Simulation summary

| Compound | Space group | System | Method | Remark | Result |
|---|---|---|---|---|---|
| rhombohedral LaScSe2 | R3m | - | PET-MAD-S 1.6 (machine-learned potential) | - | lowest optical-branch frequency at the BZ center (negative for an imaginary mode) 115.8 cm^-1 |
| triclinic Hg3Cd8CrTe12 | P1 | - | r2SCANh | - | net magnetic moment μ 0.2 μB per atom |
| cubic HfCu4Zn | F-43m | - | HISS+SOC | - | lowest optical-branch frequency at the BZ center (negative for an imaginary mode) 100.7 cm^-1 |
| monoclinic MgNi2In2 | P2_1/m | - | r2SCAN meta-GGA | - | electronic density of states at the Fermi level N(EF) 0.55 per eV per atom |
| monoclinic CuHgInTe3 | Cm | - | r2SCAN with spin–orbit coupling | The undoped crystal's own electrons and holes change the coefficient by 10 μV/K or more up to 10¹⁹ per cm³ at 300 K, up to 10¹⁹ at 600 K and up to 10²⁰ at 900 K, and the second set's often at heavier doping and lower temperature too. Those values, of which some even have their sign reversed, hang on the gap, and on giving electrons and holes the same relaxation time. r2SCAN usually makes a gap too narrow. HSE06 gives these bands a gap of 0.34 eV | undoped electrical conductivity over relaxation time along the third principal axis at room temperature 0.32 ×10¹⁸ per Ω m s; undoped electrical conductivity over relaxation time along the third principal axis at 600 K 1.0 ×10¹⁸ per Ω m s; undoped electrical conductivity over relaxation time along the third principal axis at 900 K 1.9 ×10¹⁸ per Ω m s |
| tetragonal Ag2MgSiSe4 | I-42m | - | r2SCAN+rVV10 | - | ratio of bulk to shear moduli (K/G) 4.13; longitudinal wave velocity 3.92 km/s; S-wave velocity VS 1.67 km/s; vm 1.89 km/s; Debye temperature 193 K; minimum lattice thermal conductivity 0.48 W/m-K |
| orthorhombic BPH4 | Pmmn | - | r2SCAN+rVV10 | - | density 1.26 g/cm³; decomposition energy (negative if stable) 9 meV/atom; cohesive energy of the solid 3.37 eV atom⁻¹ |
| Tl2TiF6 | C2/m | - | r2SCAN meta-GGA | - | V/N 18 Å³/atom |
| triclinic BaMnGe2Cl8 | P-1 | - | r2SCAN+U+rVV10 | - | ΔHf -1.5 eV atom⁻¹ |
| rhombohedral YMoF6 | R-3 | (01-12) facet | r2SCAN meta-GGA | - | valence band maximum below the vacuum level 5.6 eV |
| orthorhombic Ca2InSbN4 | Pmn2_1 | - | Boltzmann equation in the hybrid HSE06 | - | κC/(κP + κC) at room temperature (phonon BTE, HSE06) 1.03 %; κph anisotropy ratio (max/min, 300 K, HSE06-BTE) 1.85; lowest principal lattice thermal conductivity (LTC) at room temperature from an HSE06 phonon BTE calculation 12.64 W/m-K; phonon ⟨Γ/ω⟩ at room temperature (HSE06, BTE) 0.91 %; average lattice thermal conductivity at room temperature from the Boltzmann transport equation (HSE06) 18.54 W/m-K; directionally averaged HSE06 κL at room temperature with 20 nm grains 5.07 W/m-K |
| tetragonal AgZnSn | I4/mmm | - | r2SCAN meta-GGA | - | Vzz(Ag) 0.91 ×10²¹ V/m²; electric field gradient asymmetry η at the silver nucleus 0.00; Vzz(Zn) 0.16 ×10²¹ V/m²; electric field gradient asymmetry η at the zinc nucleus 0.00; absolute value of eQV_zz/h at the zinc nucleus 0.472 MHz; highest NQR transition frequency for Zn 0.142 MHz |
| MgWO4(11-1) [P2/c] with a LaTe(100) [Fm-3m] overlayer | - | - | r2SCAN+rVV10 | this method failed a lab check: work of separation | work per unit area to separate the interface into two free surfaces 1.21 J m-2 |
| Pd0.746Al0.254 | Fm-3m | statistically disordered mixed crystal | r2SCAN meta-GGA | - | average first-neighbour Pd–Pd interatomic distance 2.79 angstrom; average Pd–Al nearest-neighbor distance 2.67 angstrom; average first-neighbour Al–Al interatomic distance 2.97 angstrom |
| tetragonal Ag2MgTiSe4 | I-4 | - | r2SCAN+rVV10 | - | V/N 26 Å³/atom |
| orthorhombic Na2Te2O7 | Imma | - | DD-r2SCANH with spin-orbit coupling | - | DD-r2SCANH minimum direct gap minus fundamental gap 0.02 eV |